{"compound": "rock-salt ScN", "space_group": "Fm-3m, No. 225", "system": "C(N) defect", "method": "r2SCAN with HSE06 band edges", "transition level above valence band (0/-1) [eV]": 0.00, "transition level below conduction band (0/-1) [eV]": 0.92}
{"compound": "triclinic ZrHf7O16", "space_group": "P1, No. 1", "system": "F(O) defect, crystallographic site 1a located at 0.19, 0.55, 0.4", "method": "HSE", "transition level above valence band (+1/0) [eV]": 5.30, "transition level below conduction band (+1/0) [eV]": 0.61, "transition level above valence band (0/-1) [eV]": 5.77, "transition level below conduction band (0/-1) [eV]": 0.13}
{"compound": "BiTa3O9", "space_group": "P21/m", "system": "O vacancy, site 2e at 0.09 0.25 0.98", "method": "DD-RSH-CAM", "remark": "further charges may be stable; By its imaginary polar vibration the perfect crystal would distort at 0 K, and these numbers are for the undistorted form", "transition level above valence band (+2/+1) [eV]": 4.84, "transition level below conduction band (+2/+1) [eV]": 0.20}
{"compound": "amorphous Si42.86N57.14", "system": "B(Si) defect, mean of the individual site values", "method": "HSE", "remark": "this method failed its lab check in oxides; a learned potential made the glass; the carrier often lies away from the defect", "transition level above valence band (0/-1) [eV]": 0.82, "transition level below conduction band (0/-1) [eV]": 3.39}
{"compound": "Cu2HgGeTe2Se2", "space_group": "C2", "system": "Er on Hg's site", "method": "HSE", "remark": "4f levels left out", "transition level above valence band (+1/0) [eV]": 0.42, "transition level below conduction band (+1/0) [eV]": 0.00}
{"compound": "orthorhombic CsSCN", "space_group": "Pnma, No. 62", "system": "Cl(S) defect", "method": "HSE", "transition level above valence band (+1/-1) [eV]": 1.73, "transition level below conduction band (+1/-1) [eV]": 3.72}
{"compound": "hexagonal Ta7BiO19", "space_group": "P-6c2, No. 188", "system": "Bi(i) defect", "method": "HSE", "remark": "further charges may be stable", "transition level above valence band (+3/+1) [eV]": 3.40, "transition level below conduction band (+3/+1) [eV]": 1.02, "transition level above valence band (+1/0) [eV]": 3.64, "transition level below conduction band (+1/0) [eV]": 0.77, "transition level above valence band (0/-1) [eV]": 3.78, "transition level below conduction band (0/-1) [eV]": 0.63}
{"compound": "amorphous HfAl2O5", "system": "Ti on Hf's site, mean over sites", "method": "r²SCAN", "remark": "the same calculation in HSE06 failed its lab check; a learned potential made the glass", "transition level above valence band (+1/0) [eV]": 0.27, "transition level above valence band (0/-1) [eV]": 3.18, "transition level above valence band (-1/-2) [eV]": 4.38}
{"compound": "Ca3AsN", "space_group": "Pnma", "system": "C on N's site", "method": "HSE", "remark": "further charges may be stable", "transition level above valence band (0/-1) [eV]": 0.90, "transition level below conduction band (0/-1) [eV]": 0.80}
{"compound": "rhombohedral AlGaP2", "space_group": "R3m, No. 160", "system": "P(Al) defect", "method": "r2SCAN with HSE06 band edges", "transition level above valence band (+2/+1) [eV]": 1.17, "transition level below conduction band (+2/+1) [eV]": 1.09, "transition level above valence band (+1/0) [eV]": 1.44, "transition level below conduction band (+1/0) [eV]": 0.83, "transition level above valence band (0/-1) [eV]": 2.10, "transition level below conduction band (0/-1) [eV]": 0.16}
{"compound": "tetragonal NbLaNaKO5", "space_group": "P4/nmm, No. 129", "system": "W(Nb) defect", "method": "HSE", "transition level above valence band (+1/0) [eV]": 3.99, "transition level below conduction band (+1/0) [eV]": 1.07}
{"compound": "Si-I", "system": "Sb(Si)–Au(Si) complex", "method": "r²SCAN", "transition level above valence band (+1/0) [eV]": 0.07, "transition level above valence band (0/-1) [eV]": 0.57}
{"compound": "sinoite (Si2N2O)", "system": "V(Si)–O(N) complex", "method": "PBE0", "remark": "O_N–v_Si can rearrange into a lower defect", "transition level above valence band (+1/0) [eV]": 1.74, "transition level above valence band (0/-1) [eV]": 2.38, "transition level above valence band (-1/-2) [eV]": 3.51}
{"compound": "amorphous Y2O3", "system": "As on Y's site, mean over sites", "method": "HSE", "remark": "this method failed its lab check; a learned potential made the glass", "transition level above valence band (+2/0) [eV]": 2.21, "transition level below conduction band (+2/0) [eV]": 2.95}
{"compound": "perovskite SrHfS3", "space_group": "Pnma", "system": "La on Sr's site", "method": "HSE", "transition level above valence band (+1/0) [eV]": 2.32, "transition level below conduction band (+1/0) [eV]": 0.00}
{"compound": "monoclinic Zn3Te2Se", "space_group": "Cc, No. 9", "system": "Se(Zn) defect, crystallographic site 4a located at 0.03, 0.42, 0.02", "method": "HSE", "remark": "further charges may be stable", "transition level above valence band (+2/+1) [eV]": 0.04, "transition level below conduction band (+2/+1) [eV]": 2.19, "transition level above valence band (+1/0) [eV]": 0.35, "transition level below conduction band (+1/0) [eV]": 1.88, "transition level above valence band (0/-2) [eV]": 1.38, "transition level below conduction band (0/-2) [eV]": 0.85}
{"compound": "orthorhombic Ta2ZnO6", "system": "V(O) defect, on the 8d position, fractional coordinates 0.22, 0.46, 0.57", "method": "HSE", "remark": "further charges may be stable", "transition level above valence band (+2/0) [eV]": 3.58, "transition level below conduction band (+2/0) [eV]": 1.07}
{"compound": "triclinic NaPrSe2O8", "space_group": "P-1, No. 2", "system": "H(i) defect", "method": "DD-RSH-CAM", "remark": "4f levels left out", "transition level above valence band (+1/-1) [eV]": 5.11, "transition level below conduction band (+1/-1) [eV]": 3.35}
{"compound": "Mg2CdO3", "space_group": "P-3m1", "system": "Mg vacancy", "method": "r2SCAN with HSE06 band edges", "transition level above valence band (-1/-2) [eV]": 1.63, "transition level below conduction band (-1/-2) [eV]": 2.02}
{"compound": "tetragonal TiSrO3", "space_group": "P4mm, No. 99", "system": "F(O) defect, Wyck. 1b, frac. coords. 0.5 0.5 0.02", "method": "r2SCAN with HSE06 band edges", "remark": "By its imaginary polar vibration the perfect crystal would distort at 0 K, and these numbers are for the undistorted form", "transition level above valence band (+1/0) [eV]": 3.36, "transition level below conduction band (+1/0) [eV]": 0.00}
{"compound": "alpha-Al2O3", "space_group": "R-3c, No. 167", "system": "V(O)–Y(Al) complex", "method": "HSE", "transition level above valence band (-1/-2) [eV]": 7.84, "transition level below conduction band (-1/-2) [eV]": 0.26}
{"compound": "3C-SiC", "space_group": "F-43m", "system": "W on Si's site", "lab value": "SiC (4H, P63mc): defect level below the conduction band 1.45 eV (for W, deep donor (+/0), approximate optical photoionization threshold, photo-induced absorption threshold)", "method": "DD-RSH-CAM", "transition level above valence band (+2/+1) [eV]": 1.16, "transition level below conduction band (+2/+1) [eV]": 1.30, "transition level above valence band (+1/0) [eV]": 1.78, "transition level below conduction band (+1/0) [eV]": 0.68}
{"compound": "monoclinic Sn2Zn2AsP3", "space_group": "C2, No. 5", "system": "V(As) defect", "method": "HSE", "transition level above valence band (+1/0) [eV]": 0.61, "transition level below conduction band (+1/0) [eV]": 0.78, "transition level above valence band (0/-1) [eV]": 0.88, "transition level below conduction band (0/-1) [eV]": 0.51}
{"compound": "chalcopyrite MgSnAs2", "system": "samarium substituting for magnesium", "method": "r2SCAN+rVV10 with HSE06 band edges", "remark": "4f levels left out", "transition level above valence band (+1/0) [eV]": 1.28, "transition level below conduction band (+1/0) [eV]": 0.01}
{"compound": "cubic BN", "space_group": "F-43m, No. 216", "system": "O(N)–C(N) complex", "method": "PBE0", "remark": "at or just beyond a band edge in HSE06", "transition level above valence band (0/-2) [eV]": 6.34, "transition level below conduction band (0/-2) [eV]": 0.22}
{"compound": "monoclinic Rb2GeS3", "space_group": "C2/m, No. 12", "system": "P(S) defect, on the 4g position, fractional coordinates 0, 0.26, 0", "method": "r2SCAN+rVV10 with HSE06 band edges", "transition level above valence band (+1/0) [eV]": 1.23, "transition level below conduction band (+1/0) [eV]": 2.16, "transition level above valence band (0/-1) [eV]": 1.75, "transition level below conduction band (0/-1) [eV]": 1.65}
{"compound": "monoclinic HfO2", "space_group": "P2_1/c, No. 14", "system": "V(Hf)–F(O) complex", "method": "r²SCAN", "remark": "the host may rearrange around F_O–v_Hf(+2); a lower state of F_O–v_Hf(+2) may be missing; the host may rearrange around F_O–v_Hf(+1)", "transition level above valence band (+2/+1) [eV]": -0.14}
{"compound": "Rb2Cu2TiS4", "space_group": "P42/mcm", "system": "Co on Cu's site", "method": "r2SCAN with HSE06 band edges", "remark": "further charges may be stable", "transition level above valence band (+1/0) [eV]": 0.82, "transition level below conduction band (+1/0) [eV]": 1.82, "transition level above valence band (0/-1) [eV]": 2.58, "transition level below conduction band (0/-1) [eV]": 0.06}
{"compound": "tetragonal Zn2SeS", "space_group": "P-4m2, No. 115", "system": "F(Se) defect", "method": "DD-RSH-CAM", "transition level above valence band (+1/-1) [eV]": 2.52, "transition level below conduction band (+1/-1) [eV]": 0.86}
{"compound": "trigonal Pt2Ba5O9", "space_group": "P321, No. 150", "system": "N(O) defect, Wyck. 3f, x/a = 0.15, y/b = 0, z/c = 0.5", "method": "HSE", "transition level above valence band (0/-1) [eV]": 1.68, "transition level below conduction band (0/-1) [eV]": 1.99}
{"compound": "orthorhombic SnAg2TeS2", "space_group": "Imm2, No. 44", "system": "F(S) defect", "method": "r2SCAN+rVV10 with HSE06 band edges", "remark": "further charges may be stable", "transition level above valence band (+1/-1) [eV]": 0.62, "transition level below conduction band (+1/-1) [eV]": 0.32}
{"compound": "triclinic MgGe2O5", "space_group": "P-1, No. 2", "system": "N(O) defect, Wyckoff site 2i, x = 0.41, y = 0.2, z = 0.0", "method": "r2SCAN with HSE06 band edges", "transition level above valence band (0/-1) [eV]": 2.54, "transition level below conduction band (0/-1) [eV]": 2.12}